When Ba3Pt2ZrO9 in P63/mmc is calculated with r2SCAN, the computed direct-gap volume deformation potential aV is -1.69 eV and the bulk modulus under hydrostatic loading is 138 GPa.